Simulation summary

compound, symmetry, theory, remark, total spin moment per formula unit [μB]
LaFe4Si2, Pnnm, GGA-PBE, another spin order may be lower, 7.04
LuVF6, Fm-3m, r²SCAN, another spin order may be lower, 2.0
MnNi2Sn2, P-3m1, r²SCAN, -, 0.00
YMnTe3, P-1, r2SCAN+rVV10, -, 0.00
LuO(OH), Pnma, r²SCAN, -, 0.00
Co3Ge3Si4, Im-3m, r²SCAN, -, 0.00
MgIr4Al3, Im-3m, r²SCAN, -, 0.00
In2HfGeTe6, P-3m1, r2SCAN+rVV10, -, 0.00
Cs2W2O7, C2/c, r²SCAN, -, 0.00
DyMgIn, P-62m, r²SCAN, 4f moments left out, 0.00
Zn2MnTa2O8, C2/c, r2SCAN+U, -, 0.00
Rb2VSe5, C2, r2SCAN+rVV10, -, 0.00
V3PtBe8, P3m1, r²SCAN, -, 1.08
Ca3GeSe3S, R3m, r2SCAN+rVV10, -, 0.00
Sc3TiCu4, P4/mmm, AM05, other calculations of this phase find no net moment, 0.85
CaCoAuGe2, F222, GGA-PBEsol, another spin order may be lower, 1.30
Co2AgCu3, P4/mmm, r²SCAN, another spin order may be lower, 3.74
H2CoO2, C2/m, rVV10, -, 0.00
KTlSrNb6Cl18, R3, HSE, -, 0.00
Mn2Ru3Zn, P-3m1, GGA-PBEsol, another spin order may be lower, 4.54
Tl2Cr2O7, P-1, r2SCAN+rVV10, -, 0.00
LaMgNi2Ge2, P-3m1, r²SCAN, -, 0.00
Cs2Hf11TaTe8, Cmmm, r2SCAN+rVV10, -, 0.00
BaPbMo2O8, I-4, r²SCAN, -, 0.00
BaNiF4, Cmc2_1, LAK, other calculations of this phase find no net moment, 2.02
V6Mn5Ge, Immm, r²SCAN, -, 0.5
Mn3Co2Te6, R-3, GGA-PBEsol, another spin order may be lower, 8.93
PuV2O7, Pa-3, r²SCAN, the magnetic order is undecided, 4.0
Zn2MoO5, Pnma, r²SCAN, -, 0.00
LiSr2TcO6, I4/m, r²SCAN, -, 0.00
MoCoP, Pnma, r²SCAN, the magnetic order is undecided, 0.14
FeSeF7, P-3m1, r2SCAN+U+rVV10, the magnetic order is undecided, 1.67